First-principles data

According to r²SCAN, monoclinic Ba3 Br2 O6 Se2 (C2/c) has an energy separation ΔE to the next valence band of 0.00 eV.

At the optB86b-vdW level, In (I4/mmm) (+0.8% uniaxial strain along [110]) shows a calculated band gap of 0.00 eV. When unstrained In (I4/mmm) is measured, the band gap is 0 eV (a metal, no gap).

According to r²SCAN, natrotantite (Na2Ta4O11) has a Vzz at the Na nucleus of 0.41 ×10²¹ V/m², a Na quadrupolar asymmetry parameter ηQ of 0.00, a magnitude of CQ(Na) of 1.04 MHz and a maximum sodium nuclear quadrupole resonance (NQR) frequency of 0.519 MHz.

At the GAM level, monoclinic Na1 Ni1 O2 (P21/c) (+4.5% shear strain between [100] and [010]) shows a total magnetic moment per atom of 0.25 μB/atom.

At the GGA-PBEsol level, tetragonal As2 Ba2 O1 Zn2 (I4/mmm) shows a minimum optical phonon frequency ω_min at the Γ point (imaginary modes negative) of 31.52 cm⁻¹.

At the HSE level, the (110) surface of fergusonite LuNbO4 (C2/c) (ending in LuO over O, from the bulk band edges) shows a valence band maximum below the vacuum level of 6.60 eV.

At the r²SCAN level, foordite SnNb2O6 (-4.5% biaxial strain in the (001) plane) shows an εs of 69.0.

At the r²SCAN level, Ti4Ru3Pd (Pmmm) (remark: metallic, and in good metals electrons carry most of the heat) shows a bulk/shear modulus ratio of 2.73, a longitudinal sound velocity of 6.07 km s⁻¹, a transverse wave speed cT of 3.01 km s⁻¹, a Debye velocity of 3.38 km s⁻¹, a ΘD of 410 K and a minimum lattice thermal conductivity of 1.1 W m-1 K-1.

According to HSE, triclinic Li2 S2 Sc1 Se2 Tl1 (P1) has a minimum optical phonon frequency ω_min at the Γ point (imaginary modes negative) of 66.22 cm⁻¹.

At the r²SCAN level, trigonal Co8 Ir15 Zn9 (P3m1) shows an average volume per atom of 13.3 Å³ per atom.

According to r²SCAN, spinel CuFeCr4S8 has a bulk/shear modulus ratio of 2.06, a longitudinal sound velocity of 6.26 km s⁻¹, a transverse wave speed cT of 3.40 km s⁻¹, a Debye velocity of 3.79 km s⁻¹, a ΘD of 436 K and a minimum lattice thermal conductivity of 1.1 W m-1 K-1.

According to r²SCAN, tetragonal In1 Sr1 Zn3 (I4mm) has a B0 of 53 GPa.